At the r2SCAN+rVV10 level, monoclinic Ba<sub>3</sub>Zn<sub>2</sub>Sb<sub>4</sub> (C2/m) shows an E<sub>hull</sub> of 97 meV/atom, a cohesive energy of the solid of 3.20 eV/atom, a total density of states (TDOS) at E<sub>F</sub> of 0.29 per eV per atom, a bare electronic specific heat coefficient γ of 6.12 mJ/(mol K²), a crystal density of 5.98 g cm⁻³ and a formation energy with SOC of -0.842 eV/atom.
At the r2SCAN level, Ca2Au6Zn9 (P6/mmm) shows an E<sub>hull</sub> of 81 meV/atom, a cohesive energy of the solid of 2.56 eV/atom, a total density of states (TDOS) at E<sub>F</sub> of 0.37 per eV per atom, a bare electronic specific heat coefficient γ of 15.0 mJ/(mol K²), a crystal density of 9.47 g cm⁻³ and a formation energy with SOC of -0.340 eV/atom.
At the r2SCAN level, trigonal Rb<sub>3</sub>LiCa<sub>2</sub>F<sub>9</sub> (P-3m1) shows an E<sub>hull</sub> of 66 meV/atom, a cohesive energy of the solid of 4.31 eV/atom, a total density of states (TDOS) at E<sub>F</sub> of 0.72 per eV per atom, a bare electronic specific heat coefficient γ of 25.3 mJ/(mol K²) and a crystal density of 3.52 g cm⁻³.
According to r2SCAN, Heusler PrAg2In has an E<sub>hull</sub> of 0.0 meV/atom, a total density of states (TDOS) at E<sub>F</sub> of 0.32 per eV per atom, a bare electronic specific heat coefficient γ of 3.04 mJ/(mol K²) and a crystal density of 8.66 g cm⁻³. Experimentally, PrAg2In (Fm-3m) has a Sommerfeld coefficient of 6480 mJ/(mol K²) (Heusler, approximate, apparent heavy-fermion value, earlier lower-quality samples).